{"formula": "Ca4SiTe2", "sg": "Pnma", "xc": "r²SCAN", "mean atomic volume [Å³ per atom]": 31}
{"formula": "Ca4Pd2Au3", "sg": "P-3m1", "xc": "r²SCAN", "reflectance at 450 nm [%]": 47, "reflectance at 550 nm [%]": 63, "reflectance at 633 nm [%]": 68, "reflectance at 650 nm [%]": 69}